| Compound | Space group | Functional | Result |
|---|---|---|---|
| hcp Mg | P63/mmc | PBE | unit cell volume 45.66 Å³; number of atoms in the cell 2; volume per atom 22.83 Å³ |
| MgHg$_{3}$Te$_{4}$ | P$\bar{4}$3m | r2SCAN50 | unit cell volume 269.7 Å³; number of formula units Z 1 |
| Chevrel-phase Mo$_{3}$Se$_{4}$ | - | r²SCAN | unit cell volume (hexagonal axes) 932.0 Å³; number of formula units Z 6 |
| HfRuPdGa | I$\bar{4}$m2 | PBEsol | unit cell volume (8 atoms) 122.7 Å³ |
| molybdenum monocarbide | P6$_{3}$/mmc | MACE-MPA-0 (machine-learned potential) | unit cell volume 47.31 Å³; number of formula units Z 2 |
| W$_{3}$MoAl$_{4}$B$_{4}$ | Amm2 | r²SCAN | unit cell volume 277.0 Å³; number of formula units Z 2 |
| Mg$_{2}$Cu | Fddd | HSE06 | unit cell volume (48 atoms) 876.0 Å³ |
| Hf$_{15}$Re$_{9}$Ir$_{8}$ | F$\bar{4}$3m | r²SCAN | unit cell volume 2190 Å³; number of formula units Z 4 |
| TaRhPd$_{6}$ | I4/mmm | r²SCAN | unit cell volume (Z = 2) 239.0 Å³ |
| ScPb$_{2}$BiO$_{6}$ | Fm$\bar{3}$m | PBEsol | unit cell volume (40 atoms) 562.7 Å³ |
| NiAsO4 | I41md | r²SCAN | unit cell volume (Z = 4) 222.0 Å³ |
| cesium titanium iodide | Fm$\bar{3}$m | r2SCAN+rVV10 | unit cell volume (36 atoms) 1489 Å³ |